compound  space group  system  method  valence band maximum below the vacuum level [eV]
Pb4SnSeTe4  R-3m  (11-20) surface, 4.5 Å film  r²SCAN+rVV10  4.80
juangodoyite Na2Cu(CO3)2  -  (1 0 2) surface, NaO-terminated, with O beneath, from the bulk band edges  DFT-r2SCAN  6.02
gadolinium gallium oxide (Gd3GaO6)  Cmc21  (1 1 0) surface  DFT-r2SCAN  5.36
Na4Ge2Se5  P-1  (0 0 1) surface, terminated by half a plane of Na, with Se beneath, from the bulk band edges  DFT-HSE06  5.10